DFT results

According to r2SCAN, the (010) surface of Mn3Al2Si3 (P-1) (ending in Si over MnAl2) has an outer atoms move out from slab middle (Si) of -0.13 Å.

According to r²SCAN+rVV10, a (001) slab of BaGeS₃ (P2₁/c, monoclinic) (terminated by BaS over S) has an outer atoms move out from slab middle (Ba) of -0.47 Å and an outer atoms move out from slab middle (S) of -0.07 Å.

According to r2SCAN, a (100) slab of Nb₄Ta (I4/m, tetragonal) (terminated by Nb over Nb and Ta) has an outer atoms move out from slab middle (Nb) of -0.28 Å.